First-principles data

trigonal Ga5In3As8 (space group P3m1, No. 156) | MACE-MPA-0 (machine-learned potential) | volume of the unit cell 416.8 Å³ | number of atoms in the cell 16
Pb2O3 (space group R-3) | r²SCAN (remark: doubtful: it relaxed to a cell whose proportions differ from the given one's by over 8%) | unit cell volume (hexagonal axes) 534.8 Å³ | number of atoms in the cell 30
Li3CrH6 (space group C2/m) | HSE | cell volume 165.1 Å³ | number of atoms in the cell 20
Y2Cr3S12 (space group P-1) | HSE | volume of the unit cell (17 atoms) 351.7 Å³ | volume per atom 20.69 Å³
LiSr4TaNb2O12 (space group I4/mmm) | HSE | unit-cell volume (40 atoms) 518.7 Å³
cubic KLiSO4 (space group F-43m, No. 216) | GGA-PBEsol | volume of the unit cell 448.3 Å³ | number of formula units Z 4
rhombohedral GeMoO4 (space group R-3m, No. 166) | r²SCAN | unit cell volume (hexagonal axes, Z = 3) 233.8 Å³ | volume per atom 12.99 Å³
LaRuB2 (space group Cmcm) | r²SCAN | cell volume V (Z = 4) 230.7 Å³
orthorhombic PdSe2 (space group Pbca) | HSE06+D3 | volume of the conventional unit cell (12 atoms) 250.4 Å³
tetragonal RhPt2Zn3 (space group P4/mmm, No. 123) | GGA-PBEsol | cell volume V (Z = 1) 81.68 Å³
ZnCNi3 (space group Pm-3m) | MACE-MPA-0 (machine-learned potential) | cell volume (5 atoms) 52.93 Å³
SrLaF5 (space group C2/c) | HSE | cell volume (Z = 4) 429.1 Å³
zinc-blende MgSe | GGA-PBEsol | unit-cell volume (Z = 4) 209.2 Å³
β-brass (CuZn) | GGA-PBEsol | conventional cell volume (2 atoms) 24.64 Å³
FeTaF6 (space group P42/mcm) | PBE+U | volume of the conventional unit cell (Z = 2) 203.8 Å³
tetragonal Nb3Au2 (space group I4/mmm, No. 139) | r²SCAN-L | unit-cell volume 179.2 Å³ | number of atoms in the cell 10
rhombohedral Ti15MnC13 (space group R3m, No. 160) | r²SCAN | cell volume V (hexagonal axes, 87 atoms) 968.3 Å³
cubic Sr2RuAlO6 (space group Fm-3m, No. 225) | GGA-PBEsol (remark: not the ground state) | unit cell volume 451.7 Å³ | number of formula units Z 4
monoclinic NaHS (space group P21/m, No. 11) | GGA-PBEsol | cell volume V (Z = 2) 99.72 Å³ | volume per atom 16.62 Å³
tetragonal Th2COCl2 (space group P-4m2, No. 115) | r²SCAN | volume of the conventional unit cell (6 atoms) 119.2 Å³
Al5P4Sb (space group R3m) | PET-OMat-S (machine-learned potential) | volume of the unit cell (hexagonal axes) 673.6 Å³ | number of formula units Z 3 | volume per atom 22.45 Å³
orthorhombic NaLaSiO4 (space group Pnma, No. 62) | r²SCAN | cell volume (28 atoms) 406.6 Å³
La2SeO5 (space group Aem2) | r²SCAN+rVV10 | cell volume (Z = 8) 1053 Å³ | volume per atom 16.46 Å³
cubic CdLaYAl (space group F-43m, No. 216) | HSE | volume of the unit cell 434.3 Å³ | number of formula units Z 4 | volume per atom 27.14 Å³
orthorhombic ZrTi2NiIr2Al3 (space group Amm2, No. 38) | r²SCAN | unit-cell volume (Z = 2) 277.6 Å³
cubic Sc4SbTe3 (space group Pm-3m, No. 221) | r²SCAN | volume of the unit cell (Z = 1) 203.4 Å³ | volume per atom 25.43 Å³
monoclinic Hg2Sn2P3Sb (space group C2, No. 5) | GGA-PBEsol | cell volume 434.3 Å³ | number of atoms in the cell 16
Hf2CTe (space group P63/mmc) | r²SCAN | volume of the conventional unit cell (8 atoms) 140.5 Å³
AgCuSc2S4 (space group P3m1) | HSEsol | cell volume 152.1 Å³ | number of atoms in the cell 8
hexagonal MgB2 | PET-OMAD-S (machine-learned potential) | unit cell volume (3 atoms) 28.44 Å³
tetragonal K2O (space group P42/mnm, No. 136) | LDA | volume of the conventional unit cell (Z = 2) 142.3 Å³
monoclinic LaPtCuSn2 (space group P21/m, No. 11) | r²SCAN | volume of the unit cell 221.5 Å³ | number of formula units Z 2 | volume per atom 22.15 Å³